DFT results

With PBEsol, we obtain for tetragonal Ta$_8$Ir(1 1 0) surface in I4/mmm, no. 139 (20.5 Å thick film) a work function of 4.9 eV.
With r2SCAN+rVV10 with HSE06 band edges, we obtain for SrO (100) (Fm-3m) deposited on KMnF$_3$ (100) (Pm-3m) a valence offset (film less substrate) of -0.613 eV and a conduction offset (film less substrate) of -0.915 eV.
With r2SCAN+SOC, we obtain for electron carriers in tetragonal RbInTe$_2$ in I4/mcm, no. 140 a Seebeck coefficient at 600 K (doping 1e+18 per cm³) of -472 μV/K, a Seebeck coefficient at 600 K (doping 1e+19 per cm³) of -283 μV/K, a Seebeck coefficient at 600 K (doping 1e+20 per cm³) of -148 μV/K and a Seebeck coefficient at 600 K (doping 1e+21 per cm³) of -69 μV/K.
With HSE06, we obtain for hcp Y in P63/mmc a density of states within about 0.2 eV of the Fermi level of 1.687 states/eV per atom and a mean Fermi velocity of 2.957 10⁵ m/s.
With PBEsol, we obtain for tetragonal LuNiZnGe$_2$ in I-4m2, no. 119 a volume of 16 Å³ per atom.
Calculations on orthorhombic Sr$_2$ZnAsP in Cmc2$_1$, no. 36 with r2SCAN+SOC yield a undoped Seebeck coefficient with scattering by density of states (600 K) of -606 μV/K and a undoped Seebeck coefficient with scattering by density of states (900 K) of -389 μV/K.
With PBEsol, we obtain for tetragonal WMo$_4$C$_3$ in I4/mcm, no. 140 a density of states within about 0.4 eV of the Fermi level of 0.548 states/eV per atom.
Calculations on rhombohedral La$_2$Rh$_6$SnB in R-3m, no. 166 with r2SCAN yield a calculated band gap with spin-orbit coupling of 0.00 eV.
With HSE06, we obtain for a neutral Al vacancy (next to 8 Al and 4 Mo) in Mo4NiCuAl10 in Pmmm (32-atom cell, from the pure elements) (remark: doubtful: it includes the strain energy of another functional's geometry) a formation energy of 1.9 eV.
With PBEsol, we obtain for tetragonal GeSi$_2$ in I4$_1$/amd, no. 141 (under 1.5 GPa) (remark: without LO-TO splitting) a highest zone-center phonon of 492 cm⁻¹.
Calculations on a random solid solution of Ba$_{0.75}$Sr$_{0.25}$MoO$_4$ in I4$_1$/a, no. 88 with r2SCAN yield a formation energy of -2.8 eV per atom.
Calculations on orthorhombic Ca$_4$Ag$_3$Ga in Pmm2, no. 25 with r2SCAN yield a field gradient Vzz (Ga) of 6.50 ×10²¹ V/m², a field gradient's asymmetry (Ga) of 0.41, a quadrupole coupling size (Ga) of 26.9 MHz and a highest NQR line (Ga) of 13.8 MHz.